Simulation summary

Task: estimate the MACE-MPA-0 (machine-learned potential) result for Cr2F8MnZn(100) surface (C2/m) (10.2 Å thick film) (remark: not the ground state).
Answer: surface energy 0.40 J/m2

Q: What does r2SCAN give for InY2 (P6_3/mmc) ([1-100] axis strained uniaxially by +1.2%)?
A: The calculated band gap is 0.00 eV.

Task: estimate the HSE06 with spin–orbit coupling result for conduction-band electrons in Ca2P3Zn2 (C2/m).
Answer: highest power factor over relaxation time (300 K) 10 ×10¹⁰ W/(m K² s), highest power factor over relaxation time (600 K) 20 ×10¹⁰ W/(m K² s) and highest power factor over relaxation time (900 K) 27 ×10¹⁰ W/(m K² s)

Q: What does r2SCAN give for FeP3 (Im-3)?
A: The reflectance (450 nm) is 44 %, the reflectance (550 nm) is 41 %, the reflectance (633 nm) is 38 % and the reflectance (650 nm) is 38 %.